Q: What does DFT (LDA) give for Ba3PbSn4O12 in P4mm, tetragonal?
A: The unit cell volume (20 atoms) is 271.0 Å³.